Formula  Symmetry  Method  Result
monoclinic RhIrSr2O8  C2  DFT-r2SCAN  unit-cell volume 353.9 Å³; number of formula units Z 2
orthorhombic ZnCdSi4O10  Amm2  MACE-MPA-0 (machine-learned potential)  volume of the unit cell 333.4 Å³; number of formula units Z 2
BaLaPd2As2O2  Pmma  DFT-r2SCAN  cell volume (16 atoms) 335.2 Å³; volume per atom 20.95 Å³
orthorhombic InZn3Hf2  Fmmm  DFT-r2SCAN  volume of the conventional unit cell (48 atoms) 853.0 Å³
orthorhombic SnInNb4Ta2  Pmmm  DFT-PBEsol  volume of the conventional unit cell 145.7 Å³; number of atoms in the cell 8
ZrFeSiH  P4/mmm  DFT-r2SCAN  cell volume (Z = 4) 196.8 Å³
wurtzite-stannite CZSiS  -  r²SCAN+rVV10  volume of the conventional unit cell 283.4 Å³; number of formula units Z 2
CuInW2O8  C2/c  DFT-PBEsol  unit-cell volume (48 atoms) 552.7 Å³; volume per atom 11.51 Å³